{"compound": "Sr3Ga3SbSi2O14", "space_group": "P321", "system": "mobile holes (h⁺)", "method": "r2SCAN+SOC", "remark": "The holes are so heavy that they may hop rather than move in bands, which the calculation assumes", "Seebeck coefficient at 300 K (doping 1e+18 per cm³) [μV/K]": 779, "Seebeck coefficient at 300 K (doping 1e+19 per cm³) [μV/K]": 581, "Seebeck coefficient at 300 K (doping 1e+20 per cm³) [μV/K]": 383, "Seebeck coefficient at 300 K (doping 1e+21 per cm³) [μV/K]": 189}